At the r²SCAN+U level, a neutral P vacancy in SrCo2(PO4)2 in P-1 (site 2i at 0.11 0.78 0.69, P-rich) shows an unrelaxed defect formation energy of 15.94 eV and a Δμ_tot of 1 μ_B.
At the r²SCAN+rVV10 with HSE06 band edges level, a Cs vacancy in CsTeSe₃ in P2₁/c (in the growth that favours it most) shows a defect formation energy ΔHD,q (q = 0, EF = EV) of 0.68 eV and a defect formation energy ΔHD,q (q = -1, EF = EV) of 0.71 eV.
According to GGA-PBEsol, MgAg2TiSe4 in I-4 (+0.75% shear strain between [110] and [001]) has an average distance from each atom to its closest neighbor of 2.469 Å, a shortest Ti nearest-neighbour distance of 2.394 Å and a maximum distance from Ti to its first-shell neighbors of 2.395 Å.
At the r²SCAN+rVV10 level, the SrLaBi₂S₆ (001) surface in P2₁/c (Bi (out of BiS) termination above S, S (out of BiS) and Sr) shows a surface energy σ of 0.81 J/m^2.
Experimentally, HgAl2S4 (Fd-3m) has a density of 4.68 g/cm³ (spinel, metastable high-pressure phase, X-ray density). According to r²SCAN, HgAl₂S₄ in Fd-3m has a formation energy relative to the convex hull of 19 meV atom⁻¹, an energy of cohesion of 3.75 eV atom⁻¹, a theoretical density of 4.63 g/cm³ and a ΔEf with SOC of -0.976 eV atom⁻¹.
According to r²SCAN, CaPd₄Si₂ in P4₂/mnm has a resistivity temperature coefficient α at 300 K of 0.37 % per K, a 77 K resistivity of 3.4 μΩ cm, a 8 nm wire resistivity at 300 K along the best of three axes of 26 μΩ cm, a 300 K current-weighted mean free path of conduction electrons of 6.3 nm, a Drude scattering time τ at 300 K of 10 fs and an electronic contribution to the thermal conductivity at 300 K (Wiedemann–Franz law) of 33 W/(m·K).
According to r²SCAN, Rh₅IrPt₄ in P4/mmm has a bulk modulus B of 274 GPa.
According to r²SCAN, Ti₃Co₄Sn in P4/mmm has a DOS at EF with SOC of 0.39 per eV per atom.